TiHfCN (P4/mmm) was studied in DFT (PBEsol), where its volume of the unit cell equals 43.07 Å³ and its number of atoms in the cell equals 4. Within r²SCAN+rVV10, GeSSe (P6₃mc) is found to have a volume of the unit cell (Z = 2) of 127.8 Å³. Pt₁₀GaAlP₂ (Pmmm) was studied in DFT (PBEsol), where its unit-cell volume equals 207.4 Å³ and its number of atoms in the cell equals 14. Pd₃Se (Cmcm) was studied in HSE06 hybrid DFT, where its unit cell volume equals 264.0 Å³ and its number of atoms in the cell equals 16.